Calculated properties

When VNiIr2 in R-3m is calculated with r²SCAN, the unsigned on-site spin magnetic moment (Ni, w/ SOC) is 0.28 μ_B and the total spin mag. moment incl. SO coupling is 0.24 μB per formula unit.
We ran r2SCAN+rVV10 on As2GeTe3Y6 in No. 12 and found that its As NQCC (absolute value) is 6.09 MHz and its highest As NQR frequency is 3.15 MHz.
We ran r2SCAN+U on Fe5MnO24P6 in No. 1 and found that its effective density of states in the valence band at room temperature is 3e+20 cm⁻³, its energy separation to the next valence band of the same spin is 0.65 eV and its energy spacing ΔE between the α- and β-spin valence-band tops is 0.72 eV.
When Ba4F17Y3 in No. 1 is calculated with r²SCAN, the MCIA on 4H-SiC(0001) (mismatch ≤ 2%) is 107 Å².
We ran r2SCAN+rVV10 on INpO in No. 129 and found that its I 5p electron count per atom (filled states) is 5.2 and its mean energy of the filled iodine 5p states measured from the valence band edge is -3.55 eV.
We ran r²SCAN on WNi6Rh in I4/mmm and found that its total spin mag. moment incl. SO coupling is 2.25 μB per formula unit.
When Br6CoKY in No. 5 is calculated with r2SCAN+U+rVV10, the calculated VBM–CBM gap is 3.06 eV.
We ran r²SCAN on In4PdSc5 in No. 123 and found that its small-sphere absorption in water over the 400–700 nm range is 17 μm²/μm³ and its small-sphere absorption in water over the 700–1350 nm range is 7.3 μm²/μm³.